We ran PBEsol on TiNbMoAl (space group F-43m) and found that its ΔEf is -0.23 eV per atom.